[r2SCAN+rVV10] phase II CsNO3: calculated least direct gap = 4.00 eV
[r2SCAN shifted to the HSE06 gap] tetragonal Ba3TiNb4O15 (space group P4bm, #100): refractive index at 589 nm (across c) = 2.26, refractive index at 589 nm (along c) = 2.24 [expt.: refractive index 2.332 (tetragonal tungsten bronze, single crystal, at 589.3 nm, in the basal plane, least-beam deviation), refractive index 2.396 (at 435.8 nm, along c, 298 K)]